Simulation summary

CeH2CP2O6 [C2/m], at T = 600 K | r²SCAN+U | phonon frequency below which 50% of the heat is carried 54 cm-1
B2 Ba1 Mn1 O6 [R-3], at T = 600 K | r²SCAN+U | phonon frequency below which 50% of the heat is carried 64 cm-1 | phonon frequency below which 90% of the heat is carried 327 cm-1
Ni1 P1 S3 [R-3], at T = 300 K | r²SCAN+rVV10 | phonon frequency below which 50% of the heat is carried 65 cm-1 | phonon frequency below which 90% of the heat is carried 125 cm-1
NdTm3S6 [P21/m], at 300 K | r²SCAN | phonon frequency below which 50% of the heat is carried 44 cm-1 | phonon frequency below which 90% of the heat is carried 101 cm-1
Ba1 Ga2 Ge2 O8 [P21/c], at T = 300 K | r²SCAN | phonon frequency below which 50% of the heat is carried 35 cm-1 | phonon frequency below which 90% of the heat is carried 125 cm-1
chalcopyrite CuAlSe2 [I-42d], at 300 K | r²SCAN | phonon frequency below which 50% of the heat is carried 31 cm-1 | phonon frequency below which 90% of the heat is carried 72 cm-1
Cd2 I1 P3 [C2/c], at T = 300 K | r²SCAN | phonon frequency below which 50% of the heat is carried 32 cm-1 | phonon frequency below which 90% of the heat is carried 127 cm-1
As2 Co1 O7 Sr1 [P21/c], at T = 600 K | r²SCAN+U | phonon frequency below which 50% of the heat is carried 49 cm-1 | phonon frequency below which 90% of the heat is carried 139 cm-1
B1 O4 Sc1 Sr1 [Pnma], at T = 600 K | r²SCAN | phonon frequency below which 50% of the heat is carried 76 cm-1 | phonon frequency below which 90% of the heat is carried 230 cm-1
C3 Ga1 N1 Si3 [Pm], at T = 300 K | r²SCAN | phonon frequency below which 50% of the heat is carried 99 cm-1 | phonon frequency below which 90% of the heat is carried 322 cm-1
Cu1 O12 P2 Rb2 V2 [P21/c], at T = 300 K | r²SCAN | phonon frequency below which 90% of the heat is carried 367 cm-1
Ag1 Mg1 Se4 Zn2 [I-42m], at T = 300 K | r²SCAN+rVV10 | phonon frequency below which 50% of the heat is carried 30 cm-1 | phonon frequency below which 90% of the heat is carried 93 cm-1
diaspore (AlO(OH)) [Pnma], at 300 K | r²SCAN | phonon frequency below which 50% of the heat is carried 183 cm-1 | phonon frequency below which 90% of the heat is carried 397 cm-1
Al1 Cu1 Ge1 S4 [I-4], at T = 300 K | r²SCAN | phonon frequency below which 50% of the heat is carried 46 cm-1 | phonon frequency below which 90% of the heat is carried 78 cm-1
In1 Sb1 Se2 [R-3m], at T = 300 K | r²SCAN+rVV10 | phonon frequency below which 50% of the heat is carried 42 cm-1 | phonon frequency below which 90% of the heat is carried 106 cm-1
Ca3 Ga2 N4 [C2/m], at T = 300 K | r²SCAN | phonon frequency below which 50% of the heat is carried 80 cm-1 | phonon frequency below which 90% of the heat is carried 225 cm-1
Ga2 Te5 [I4/m], at T = 300 K | r²SCAN+rVV10 | phonon frequency below which 50% of the heat is carried 31 cm-1 | phonon frequency below which 90% of the heat is carried 76 cm-1
clinopyroxene CaMnSi2O6, at T = 300 K | r²SCAN+U | phonon frequency below which 50% of the heat is carried 88 cm-1 | phonon frequency below which 90% of the heat is carried 316 cm-1
spinel Cu2GeO4 [I41/amd], at T = 600 K | r²SCAN | phonon frequency below which 50% of the heat is carried 81 cm-1 | phonon frequency below which 90% of the heat is carried 208 cm-1
Na1 Nb1 S6 [Cc], at T = 300 K | r²SCAN | phonon frequency below which 50% of the heat is carried 36 cm-1 | phonon frequency below which 90% of the heat is carried 94 cm-1
Ba3 O9 Ti1 W1 Zn1 [P63mc], at T = 600 K | r²SCAN | phonon frequency below which 50% of the heat is carried 57 cm-1 | phonon frequency below which 90% of the heat is carried 262 cm-1
NaSrP [P-62m], at 300 K | r²SCAN+rVV10 | phonon frequency below which 50% of the heat is carried 54 cm-1 | phonon frequency below which 90% of the heat is carried 159 cm-1
Sc2 Se3 [Immm], at T = 600 K | r²SCAN | phonon frequency below which 50% of the heat is carried 52 cm-1 | phonon frequency below which 90% of the heat is carried 151 cm-1
Cd1 In2 Se4 [I-42m], at T = 600 K | r²SCAN+rVV10 | phonon frequency below which 50% of the heat is carried 33 cm-1 | phonon frequency below which 90% of the heat is carried 66 cm-1
F3 Yb1 [Pnma], at T = 600 K | r²SCAN | phonon frequency below which 50% of the heat is carried 56 cm-1 | phonon frequency below which 90% of the heat is carried 184 cm-1
LaY(AsO4)2 [I-4], at 600 K | r²SCAN | phonon frequency below which 50% of the heat is carried 76 cm-1 | phonon frequency below which 90% of the heat is carried 228 cm-1
rock-salt ZrN [Fm-3m], at 600 K | r²SCAN | phonon frequency below which 50% of the heat is carried 126 cm-1 | phonon frequency below which 90% of the heat is carried 194 cm-1
Ca1 O6 V2 [C2/m], at T = 300 K | r²SCAN | phonon frequency below which 50% of the heat is carried 80 cm-1 | phonon frequency below which 90% of the heat is carried 385 cm-1
Bi3 S6 Sc1 [P21/m], at T = 300 K | r²SCAN+rVV10 | phonon frequency below which 50% of the heat is carried 39 cm-1 | phonon frequency below which 90% of the heat is carried 156 cm-1